Computed values

When Ag2BeSnS4 in I-42m is calculated with ensemble Monte Carlo (on r2SCAN's valleys corrected by HSE06), the electron drift velocity reduction from E_peak to 2E_peak is 17 %, the peak electron drift velocity is 1.55 10⁷ cm/s, the E-field to attain 90% of max. electron velocity is 44 kV/cm, the μe along the field (Monte Carlo) is 560 cm2/V·s, the average electron energy at 20 kV/cm is 0.054 eV and the electron ⟨v⟩ over the first 50 nm travelled at F = 20 kV/cm is 0.73 10⁷ cm/s.